Calculated properties

La4CTe2S [P2/m] by HSE → calculated band gap 0.00 eV
orthorhombic Ir1 La3 O7 [Cmcm, No. 63] by r²SCAN → calculated band gap 0.26 eV
Na2AuCuSe2 [C2/m] by HSE → calculated band gap 1.37 eV
orthorhombic Ir1 Mg3 Rh2 [Cmmm, No. 65] by HSE → calculated band gap 0.00 eV
PbMg4GeV2O12 [I-42d] by r²SCAN → calculated band gap 2.70 eV
tetragonal Al1 Cu2 In1 S4 [I-4, No. 82] by HISS → calculated band gap 2.78 eV
monoclinic La1 Rb2 Te4 U1 [P2/m, No. 10] by HSE → calculated band gap 1.25 eV
triclinic Se10 Ti5 V1 [P-1, No. 2] by HSE → calculated band gap 0.00 eV
SrSnO3 [Cmcm], -1.6% uniaxial strain along [100] by HSE → calculated band gap 4.22 eV [measured: unstrained SrSnO3 (perovskite, Pnma): optical gap 4.06 eV]
orthorhombic Cd2 La1 N1 Si1 [Cmcm, No. 63] by r²SCAN → calculated band gap 0.00 eV
monoclinic Ba2 O5 U1 [C2/c, No. 15] by HSE → calculated band gap 4.09 eV
cubic O3 W1 [Pm-3m, No. 221], under 5 GPa by MN12-SX → calculated band gap 2.02 eV [measured: O3 W1 (phase not stated) at ambient pressure: band gap 2.6 eV (direct)]